First-principles data

[r²SCAN] Sn4CuRh3Sr2 in P-4m2, #115: volume of the unit cell = 223.1 Å³, number of formula units Z = 1
[GGA-PBEsol] GaInAsSb in Pmn2_1, #31: volume of the conventional unit cell = 225.7 Å³, number of formula units Z = 2, volume per atom = 28.21 Å³
[rigid-ion Morse (force field)] TiSi3O8 in Immm: unit cell volume (24 atoms) = 213.0 Å³
[r²SCAN] Nb3SbS6 in P6_3/mcm, #193: unit cell volume = 406.6 Å³, number of formula units Z = 2